DFT results

DFT-r2SCAN gives magnesium zinc oxide (MgZn$_{2}$O$_{3}$) (Immm) a cell volume V (Z = 2) of 115.0 Å³.
DFT-r2SCAN gives yttrium copper oxide (YCu$_{2}$O$_{4}$) (I4$_{1}$/a) a cell volume V of 304.2 Å³ and a number of atoms in the cell of 28.
DFT-PBEsol predicts that Cd3Sn2SSe4 (R3m) has a cell volume V (hexagonal axes, Z = 3) of 902.1 Å³ and a volume per atom of 30.07 Å³.
DFT (LDA) predicts that cobalt boride (Co$_{4}$B$_{3}$) (C2/c) has a cell volume V of 219.7 Å³ and a number of atoms in the cell of 28.
rev-vdW-DF2 gives Na3Ag3Sb2 (R-3m) a cell volume V (hexagonal axes) of 627.4 Å³ and a number of formula units Z of 3.
DFT-PBE gives ordered Co$_{2}$Hf$_{0.5}$Zr$_{0.5}$SiGe (Amm2) a cell volume V of 281.2 Å³ and a number of atoms in the cell of 20.
DFT-r2SCAN predicts that ScCu$_{4}$Sn intermetallic (F$\bar{4}$3m) has a cell volume V of 348.0 Å³ and a number of formula units Z of 4.
rev-vdW-DF2 gives 1T-hafnium disulfide a cell volume V of 65.93 Å³ and a number of atoms in the cell of 3.
DFT-r2SCAN gives scandium titanium nitride (Sc$_{19}$Ti$_{13}$N$_{32}$) (R32) a cell volume V (hexagonal axes) of 2010 Å³ and a number of formula units Z of 3.
DFT-r2SCAN gives Sr$_{2}$NiZn$_{7}$ intermetallic (P$\bar{4}$m2) a cell volume V (10 atoms) of 194.2 Å³.
DFT-HSE06 predicts that niobium zirconium carbide (NbZr$_{2}$C) (Cmcm) has a cell volume V of 265.5 Å³ and a number of formula units Z of 4.
r2SCAN+rVV10 gives Y$_{2}$I$_{2}$Cl (C2/m) a cell volume V (20 atoms) of 681.4 Å³.